Calculated properties

crystal & symmetry & functional & result \\
\hline
Cs$_3$Rb$_3$Y$_2$F$_{12}$ & R3, rhombohedral & r2SCAN meta-GGA & unit cell volume (hexagonal axes) 1463 Å³; number of formula units Z 3 \\
Hf$_2$Zr$_2$TiSe$_{10}$ & Cm, monoclinic & r²SCAN+D3(BJ) & unit cell volume 741.4 Å³; number of formula units Z 2 \\
Ca$_2$Ir$_3$As$_4$ & P4mm, tetragonal & TM & unit cell volume 167.4 Å³; number of atoms in the cell 9; volume per atom 18.60 Å³ \\
Cs$_2$Rb$_2$CdP$_2$ & R$\bar{3}$m, rhombohedral & r²SCAN+rVV10 & unit cell volume (hexagonal axes, Z = 3) 878.2 Å³; volume per atom 41.82 Å³ \\
Pb$_2$ZrTiO$_6$ & R3m, rhombohedral & CHGNet 0.3.0 (machine-learned potential) & unit cell volume (hexagonal axes, 30 atoms) 422.6 Å³ \\
RbCaCO$_3$F & P$\bar{6}$m2, hexagonal & HSE06 hybrid DFT & unit cell volume 106.3 Å³; number of atoms in the cell 7 \\
Sc3ZrC2N2 & P4/mmm & r2SCAN meta-GGA & unit cell volume 97.52 Å³; number of formula units Z 1; volume per atom 12.19 Å³ \\
NbS$_3$ & Pnma, orthorhombic & r²SCAN+rVV10 & unit cell volume (32 atoms) 647.4 Å³; volume per atom 20.23 Å³ \\
Mg₈SeSTe₆ & Pm, No. 6 & DFT (PBEsol) & unit cell volume (16 atoms) 493.4 Å³ \\
Cs3Sc2Br9 & R3m & r²SCAN+rVV10 & unit cell volume (hexagonal axes, 42 atoms) 1428 Å³; volume per atom 34.00 Å³ \\
Pt$_4$Ni$_3$PdAu$_4$Ga$_4$ & I4mm, tetragonal & DFT (PBEsol) & unit cell volume 456.4 Å³; number of atoms in the cell 32 \\
Mn$_2$AgAl$_3$ & P4/mmm, tetragonal & PET-OMat-S (machine-learned potential) & unit cell volume 85.83 Å³; number of atoms in the cell 6; volume per atom 14.30 Å³ \\
AuCu3-type LuPt$_3$ & - & r2SCAN meta-GGA & unit cell volume (Z = 1) 66.52 Å³; volume per atom 16.63 Å³ \\
Gd$_4$Mo$_4$O$_{11}$ & Pbam, orthorhombic & r2SCAN meta-GGA & unit cell volume 985.0 Å³; number of formula units Z 4 \\
LaYPdGa & Amm2, orthorhombic & r2SCAN meta-GGA & unit cell volume (8 atoms) 201.2 Å³; volume per atom 25.15 Å³ \\
YAgAl$_2$ & Cmcm, orthorhombic & r2SCAN meta-GGA & unit cell volume 315.2 Å³; number of formula units Z 4 \\